wurtzite BP (P6_3mc, #186) by PBEsol -> unit-cell volume (Z = 2) 46.18 Å³, volume per atom 11.54 Å³